Compound & Space group & System & Theory & Remark & Result & lab value \\
\hline
rhombohedral YIn$_3$AlN$_5$ & R3m & - & r2SCAN+D3(BJ)-ATM & doubtful & orientationally averaged electronic relative permittivity ε$_r$,∞ 7.029; direction-averaged n(0) 2.651 & - \\
AgZn5Al & C2/c & - & DFT-r2SCAN & - & real permittivity ε′ at 633 nm -21; imaginary part of the dielectric function at 633 nm 42 & - \\
Y4Mg3Rh2 & P2/m & - & DFT-r2SCAN & - & reflectance at 450 nm 51 %; reflectance at 550 nm 57 %; reflectance at 633 nm 58 %; reflectance at 650 nm 58 % & - \\
tetragonal Pd$_6$AgAu & P4/mmm & - & r2SCAN+SOC & - & Au orbital magnetic moment (spin quantization axis along c) 0.009 Bohr magnetons; local orbital moment on Au for spin quantisation along the a axis 0.007 Bohr magnetons & - \\
YZr3N4 & Pm-3m & - & phonons alone in PBEsol, at 300 K & - & electronic mean free path ℓ at T = 300 K 6.7 nm & - \\
rhombohedral LaFeO$_3$ & - & under uniaxial strain of -1% in the [0001] direction & DFT-r2SCAN & - & mean strain normal to the load axis 0.215 % & - \\
BaCoSiO4 & P63 & - & r2SCAN+U & - & ab-plane effective electron mass 0.70 mₑ; electron mass parallel to the c-axis 0.62 mₑ & - \\
orthorhombic Fe$_5$NiRh$_3$Ga & Amm2 & double counting: fixed, bands: pbesol, kelvin: 600 & PBEsol+DMFT at 600 K with a fixed double counting & - & magnetic-ion contribution to the states at the poorer edge of the DMFT gap (0 if there is no gap or a wide band sets it) 0.00 %; mean long-time local moment on iron in dynamical mean-field theory 2.55 Bohr magnetons & - \\
rhombohedral Hf$_8$C$_5$ & R$\bar{3}$m & - & DFT-r2SCAN & - & reflectance at 450 nm 37 %; reflectance at 550 nm 44 %; reflectance at 633 nm 42 %; reflectance at 650 nm 42 % & - \\
triclinic MnAu$_2$F$_8$ & P$\bar{1}$ & - & r2SCAN+U+rVV10 & - & in-plane m$_e$* 2.4 mₑ; density-of-states mass of conduction electrons 6.4 mₑ; N$_c$ at 300 K 4.1e+20 per cm³; energy separation to the next conduction band of the same spin 0.08 eV; hole mass 12 mₑ; in-plane hole effective mass m*$_h$,∥ 7.9 mₑ & - \\
orthorhombic BiInSe$_3$ & Cmc2$_1$ & - & r2SCAN+SOC & The undoped crystal's own electrons and holes change the coefficient by 10 μV/K or more up to 10¹⁸ per cm³ at 900 K, and the second set's often at heavier doping and lower temperature too. Those values hang on the gap, and on giving electrons and holes the same relaxation time. r2SCAN usually makes a gap too narrow. HSE06 gives these bands a gap of 1.15 eV & intrinsic a-axis thermopower at 600 K -262 μV K⁻¹; intrinsic a-axis thermopower at 900 K -157 μV K⁻¹; S$_b$ (undoped, 600 K) -568 μV K⁻¹; S$_b$ (undoped, 900 K) -368 μV K⁻¹; c-axis Seebeck coefficient α$_c$ (undoped, T = 900 K) -159 μV K⁻¹ & - \\
inverse perovskite Sr$_3$GeO & Pnma & germanium-site boron & DFT-HSE06 & - & (0/-) charge transition level above the VBM 0.32 eV; (0/-) charge transition level below the CBM 0.41 eV & - \\
TaPt5 & C2/m & -3% biaxial strain in the (001) plane & DFT-PBEsol & - & mean atomic volume 15 Å³ per atom & - \\
ThRhGa & P-62m & - & DFT-r2SCAN & - & unscreened plasma energy ħω_pl 3.3 eV; ⟨v_F²⟩^(1/2) 0.39 ×10⁶ m/s; N_↑(E$_F$) + N_↓(E$_F$) 0.57 per eV per atom; electron-phonon coupling parameter λ$_{ep}$ 0.46; transport e-ph coupling strength (λ$_{tr}$) 0.46; phonon energy ħω where cumulative λ$_{tr}$(ω) reaches λ$_{tr}$/2 12 meV & - \\
glassy (Y$_2$O$_3$)$_{0.293}$(SiO$_2$)$_{0.496}$(Al$_2$O$_3$)$_{0.211}$ & - & - & r2SCAN with HSE06's shift & a learned potential made the glass & computed Tauc optical gap 6.074 eV; optical constant n at 633 nm 1.750 & - \\
monoclinic Li$_2$YBiTe$_4$ & P2/m & - & r2SCAN+rVV10 shifted to the HSE06 gap & - & computed excess of the optical onset over the energy gap 0.39 eV; E$_{onset}$ (direct absorption, α = 10/μm) 2.45 eV; coefficient of direct absorption for 589 nm light 0.40 per μm; η$_{max}$ of an ideal 0.5 μm thick solar cell (direct transitions only) 15.8 % & - \\
rhombohedral FeVO$_3$ & R3c & - & r2SCANh & - & computed lowest direct bandgap 1.82 eV; density 5.13 g/cm^3; energy relative to the most stable decomposition products 14 meV/atom & - \\
cubic MgZnSi & F$\bar{4}$3m & in the MgZnGa lattice & r2SCAN+rVV10 & - & density of states within about 0.2 eV of the Fermi energy 0.151 states/eV per atom; average v$_F$ 7.513 10⁵ m/s & - \\
Fe$_4$Co$_3$ & - & thin (001)-oriented layer, approx. thickness: 10 Å, orientation: {100} (parent cubic basis), substitution: Cr for outermost Fe & DFT-PBEsol & - & E$_{vac}$ − E$_F$ 4.1 eV & - \\
triclinic C$_{12}$H$_8$ClNO$_2$S$_2$ & P$\bar{1}$ & - & r2SCAN+SOC & - & r2SCAN-calculated gap including spin-orbit effects 1.67 eV & - \\
triclinic ZnIn$_2$TeSe$_3$ & P1 & selenium monovacancy, Wyckoff position 1a at (0.65, 0.62, 0.75), chemical potentials most favourable to the defect & r2SCAN+rVV10 with HSE06 band edges & further charges may be stable & formation energy E$_f$ of the defect with charge +2 for a Fermi level at the top of the valence band 1.00 eV; formation energy E$_f$ of the defect with charge +1 for a Fermi level at the top of the valence band 1.56 eV; formation energy E$_f$ of the defect with charge 0 for a Fermi level at the top of the valence band 1.45 eV; formation energy E$_f$ of the defect with charge -1 for a Fermi level at the top of the valence band 3.19 eV; formation energy E$_f$ of the defect with charge -2 for a Fermi level at the top of the valence band 4.75 eV & - \\
TaVC & P3m1 & (01-13) surface & r2SCAN+rVV10 & - & E$_{surf}$ 3.4 J/m^2 & - \\
tetragonal MgCrSn$_4$ & I4/mcm & - & DFT-r2SCAN & - & 3d-projected electron count per Cr site in the occupied bands 5.1; E$_F$-referenced center of mass of the occupied Cr 3d partial DOS -2.07 eV; 5s-projected electron count per Sn site in the occupied bands 1.6; E$_F$-referenced center of mass of the occupied Sn 5s partial DOS -7.03 eV; 5p-projected electron count per Sn site in the occupied bands 2.7; E$_F$-referenced center of mass of the occupied Sn 5p partial DOS -3.05 eV & - \\
monoclinic Y$_2$Se$_3$ & C2/m & neutral yttrium monovacancy (site 3 of 3), simulation box of 30 atoms & r2SCAN+D3(BJ)-ATM & - & total spin magnetic moment of the cell 1 Bohr magnetons; largest single-site spin moment (m$_{max}$) 0.496 Bohr magnetons & - \\
tetragonal PuB$_6$ & P4/mmm & - & SevenNet-l3i5 (machine-learned potential) & - & VRH shear modulus G 53.05 GPa; VRH Young's modulus 146.3 GPa; Poisson's ratio (Hill) 0.379; polycrystalline longitudinal sound velocity 6.070 km s⁻¹; aggregate shear-wave velocity V$_S$ 2.679 km s⁻¹; elastic Debye temperature θ$_D$ 419.1 K & - \\
tetragonal Zr$_2$Ir$_4$GaSi$_3$ & P$\bar{4}$m2 & - & DFT-r2SCAN & - & computed energy band gap 0.0 eV & - \\
Fm$\bar{3}$m Pt(110)/P$\bar{3}$m1 Mg$_3$Sb$_2$(10$\bar{1}$1) stack & - & - & r2SCAN+rVV10 & this method failed a lab check: work of separation & work per unit area to separate the interface into two free surfaces 3.12 J/m^2 & - \\
monoclinic K$_2$HfBr$_4$Cl$_2$ & C2/m & - & r2SCAN+rVV10 & - & VBM-referenced center of mass of the occupied Cl 3p partial DOS -1.97 eV & - \\
monoclinic Ga$_2$Zn & C2/m & - & DFT-PBEsol & - & enthalpy of formation 0.0 eV atom⁻¹ & - \\
InAl2C & P63/mmc & - & DFT-PBEsol & without LO-TO splitting & highest Γ-point phonon frequency 572 cm-1 & - \\
tetragonal NaReO$_4$ & I4$_1$/a & - & DFT-r2SCAN & - & modulus of rigidity 16.1 GPa; Young's modulus (Y) 41.4 GPa; lateral contraction ratio ν 0.29; density 5.49 g/cm^3; modulus of hydrostatic compression 32.3 GPa; universal anisotropy index A^U 0.13 & density = 5.39 g/cm³ \\
tetragonal Ba$_4$SbTe$_2$I & I4/mmm & - & DFT-r2SCAN & - & mean atomic volume 45 Å³ per atom & - \\